Calculated properties

Compound; Space group; Theory; Result
AlNbO4; C2/c, no. 15; PBEsol; "volume of the unit cell 225.5 Å³; number of atoms in the cell 24"
SnGeSi3; R3m; PBEsol; "volume of the unit cell (hexagonal axes) 695.6 Å³; number of formula units Z 6; volume per atom 23.19 Å³"
KYbSiS4; P21; HSE06; "volume of the unit cell 346.8 Å³; number of atoms in the cell 14"
WZ InP; -; MACE-MPA-0 (machine-learned potential); "cell volume 106.7 Å³; number of atoms in the cell 4"
BaRh; Pnma, no. 62; r²SCAN; "unit cell volume 241.0 Å³; number of atoms in the cell 8"
Ag8Hg4Ge3NbTe8S8; C2; r2SCAN+rVV10; "cell volume V (Z = 2) 1712 Å³; volume per atom 26.75 Å³"
GaBi; R-3m, no. 166; PBE; "volume of the conventional unit cell (hexagonal axes) 167.3 Å³; number of atoms in the cell 6"
Ge2P2Se6; Pc, no. 7; HSE06+D3; cell volume V (Z = 2) 486.4 Å³
Sr2AlNbO6; Fm-3m; PET-OMat-S (machine-learned potential); unit-cell volume (Z = 4) 489.6 Å³
WTaCSi; R3m, no. 160; r²SCAN; "cell volume (hexagonal axes) 162.6 Å³; number of atoms in the cell 12"
KSr2SbTe4; C2/m; r2SCAN+rVV10; "unit cell volume 571.5 Å³; number of atoms in the cell 16; volume per atom 35.72 Å³"
wurtzite BP; -; PBEsol+D3(BJ); unit-cell volume (Z = 2) 45.22 Å³
YSc6GaN8; Cmmm, no. 65; r²SCAN; volume of the unit cell (Z = 2) 370.1 Å³
Ga2Al2P3Sb; Cm, no. 8; GFN1-xTB (tight binding); "unit cell volume 366.0 Å³; number of formula units Z 2"
InAlP2; I-42d, no. 122; HSE06+D3; "unit-cell volume 353.6 Å³; number of formula units Z 4"
Ga2Al2AsSb3; R3m, no. 160; r2SCAN+SOC; "volume of the conventional unit cell (hexagonal axes) 663.5 Å³; number of formula units Z 3; volume per atom 27.64 Å³"
MnCuAs2; P-3m1, no. 164; r²SCAN; unit cell volume (4 atoms) 64.96 Å³
InGaO3; R32, no. 155; PET-MAD-S 1.6+D3(BJ) (machine-learned potential); "volume of the unit cell (hexagonal axes) 331.7 Å³; number of formula units Z 6"
La4SeS3; Pm-3m, no. 221; r²SCAN; "unit cell volume 210.3 Å³; number of atoms in the cell 8"
HfZr7C2N6; Pm, no. 6; PET-OMAD-S (machine-learned potential); "volume of the conventional unit cell 191.5 Å³; number of atoms in the cell 16"
Ca2AgScTe4; P2/m, no. 10; r2SCAN+rVV10; "cell volume V (8 atoms) 231.9 Å³; volume per atom 28.99 Å³"
CdB2O4; I4/m; r²SCAN; "unit cell volume 142.5 Å³; number of atoms in the cell 14; volume per atom 10.18 Å³"
Cd2Sn2PSb3; C2, no. 5; PBEsol; "unit cell volume 507.2 Å³; number of formula units Z 2"
Hf3AuN; Pm-3m, no. 221; MS-PBEl; conventional cell volume (5 atoms) 83.42 Å³